DFT results

formula & space group & system & theory & remark & result \\
\hline
As5K18S24V & P-4 & - & DFT-HSE06 & - & mass per unit volume 2.27 g/cc; E_hull (compound itself excluded from the hull) 15 meV per atom \\
Cu73Si23 & P-6m2 & nonmagnetic calculation & DFT-r2SCAN & - & mass per unit volume 7.86 g/cc; cohesive energy 4.13 eV/atom; density of states at the Fermi level 0.268 per eV per atom \\
LaO6TiV & P-1 & - & DFT-r2SCAN & - & mass per unit volume 4.84 g/cc; E_hull (compound itself excluded from the hull) 49 meV per atom; cohesive energy 6.62 eV/atom \\
amorphous Al69Si26B5 oxide & - & - & r²SCAN+rVV10 & a learned potential made the glass & mass density ρ_m 2.841 g/cc; Young's modulus of elasticity 121.384 GPa; average cation coordination number 4.282; average distance between bonded atoms 1.745 Å; formation energy per atom -3.074 eV/atom \\